Computed values

Formula, Symmetry, Functional, Result
SnCl3, C2/m, HSE06+D3, volume of the unit cell 605.2 Å³; number of atoms in the cell 16
WMo7N8, P3m1, DFT (PBE), volume of the conventional unit cell 161.9 Å³; number of formula units Z 1; volume per atom 10.12 Å³
orthorhombic Y-Cu-Be-Al compound Y2Cu5Be2Al3, "Pmmn, no. 59", r2SCAN meta-GGA, cell volume V 355.4 Å³; number of atoms in the cell 24; volume per atom 14.81 Å³
tetragonal cesium sodium magnesium arsenide (CsNaMg2As2), "P4mm, no. 99", OFR2, cell volume V (6 atoms) 167.5 Å³
B6As5Sb, Cm, CHGNet 0.3.0 (machine-learned potential), cell volume (Z = 2) 356.1 Å³
rhombohedral Y4SbTe3, "R-3m, no. 166", r2SCAN meta-GGA, "conventional cell volume (hexagonal axes, Z = 3) 708.5 Å³; volume per atom 29.52 Å³"
LiAu14Zn10In3, P63/mmc, r2SCAN meta-GGA, unit-cell volume 953.7 Å³; number of atoms in the cell 56
rhombohedral cesium azide, "R-3m, no. 166", HSE06 hybrid DFT, "volume of the conventional unit cell (hexagonal axes, 12 atoms) 338.1 Å³"
tetragonal rhenium molybdenum oxide (ReMoO6), "P4/mbm, no. 127", PET-OMat-S (machine-learned potential), volume of the unit cell (16 atoms) 219.6 Å³
Mo3W5, Cmmm, HISS, conventional cell volume (16 atoms) 249.4 Å³
orthorhombic silver metagermanate, "Cmc2_1, no. 36", r2SCAN meta-GGA, unit cell volume 351.1 Å³; number of atoms in the cell 24
TiO2, Fd-3m, DFT (PBEsol), volume of the conventional unit cell 579.0 Å³; number of atoms in the cell 48; volume per atom 12.06 Å³
monoclinic samarium(III) oxide, "C2/m, no. 12", r2SCANh, cell volume (Z = 6) 446.7 Å³
orthorhombic indium bismuth oxide (InBiO4), "Cmcm, no. 63", r2SCAN+rVV10, conventional cell volume (Z = 4) 356.6 Å³
orthorhombic Mg-Pd-Au compound Mg2Pd5Au, "Pbam, no. 55", r2SCAN meta-GGA, volume of the conventional unit cell 248.3 Å³; number of atoms in the cell 16; volume per atom 15.52 Å³
Sn2GeZnSe4, Pm, rVV10, unit cell volume (Z = 1) 219.3 Å³